Simulation summary

Crystal, Symmetry, Case, Theory, Median mean free path Λ of thermal energy carriers [nm], Median phonon group velocity (heat-carrying modes) [km/s], Median phonon lifetime (heat-carrying modes) [ps]
wurtzite-derived beryllium silicon nitride, -, for T = 300 K, r²SCAN, 190, 6.8, 27
Zr₂FeNiSb₂, "R3m, no. 160", for T = 300 K, r²SCAN, 45, 3.0, 14
MgIn₂F₈, "C2/m, no. 12", for T = 300 K, r²SCAN, 19, 2.9, 6.0
Ba₂OBr₂, "Ibam, no. 72", for T = 300 K, r²SCAN+rVV10, 8.4, 1.5, 5.1